Simulation summary

Formula	Symmetry	System	Theory	Result
Al2Se5	I4/m	-	PET-OMAD-S (machine-learned potential)	lowest optical phonon at the zone centre (negative if imaginary) 99.30 cm⁻¹; mean linear thermal expansion coefficient at 300 K 9.409 10⁻⁶/K; thermal expansion coefficient across the c axis at 300 K 8.057 10⁻⁶/K; thermal expansion coefficient along the c axis at 300 K 12.11 10⁻⁶/K; mean Grüneisen parameter at 300 K 0.418; heat capacity at constant pressure at 300 K 161.91 J/(mol K)
orthorhombic La4O4S3	Amm2, No. 38	-	r2SCAN, harmonic, at constant volume	harmonic heat capacity at 298 K by r2SCAN 241 J/(mol K)
hexagonal Ni3In(0001) surface	-	6.2-Å-thick slab	PBEsol+DMFT	electronic heat capacity coefficient γ 43.60 mJ/(mol K²)
tetragonal Rh4IrAl5	P4/mmm, No. 123	-	r²SCAN	energy above hull 1 meV/atom; cohesive energy 5.83 eV/atom; states at Fermi level 0.22 per eV per atom; unenhanced Sommerfeld coefficient 5.2 mJ/(mol K²); density 9.26 g/cm³; formation energy with spin-orbit coupling -1.133 eV/atom
CuGeSiP3	Cm	-	r²SCAN	energy above hull 7 meV/atom; cohesive energy 3.97 eV/atom; states at Fermi level 0.04 per eV per atom; unenhanced Sommerfeld coefficient 0.54 mJ/(mol K²); density 3.85 g/cm³
tetragonal BaRhZn2Ge	P4/mmm, No. 123	-	r²SCAN	energy above hull 130 meV/atom; cohesive energy 3.30 eV/atom; states at Fermi level 0.60 per eV per atom; unenhanced Sommerfeld coefficient 7.05 mJ/(mol K²); density 6.53 g/cm³
tetragonal Fe6RhIr	P4/mmm, No. 123	-	r²SCAN	energy above hull 13 meV/atom; cohesive energy 5.22 eV/atom; states at Fermi level 0.29 per eV per atom; unenhanced Sommerfeld coefficient 5.44 mJ/(mol K²); density 10.33 g/cm³; formation energy with spin-orbit coupling -0.150 eV/atom
A15 Mo3Os	Pm-3n, No. 223	-	first-order quasi-harmonic phonons in HSE06 (with r2SCAN's k-mesh correction)	mean linear thermal expansion at 300 K by HSE06 6.8 10⁻⁶/K; mean linear thermal expansion from 300 to 1000 K by HSE06 7.2 10⁻⁶/K; mean Grüneisen parameter at 300 K by HSE06 2.47; thermal pressure coefficient at 300 K by HSE06 6.55 MPa/K; Reuss bulk modulus at 300 K by HSE06 314.4 GPa; heat capacity at constant pressure at 300 K by HSE06 98.0 J/(mol K)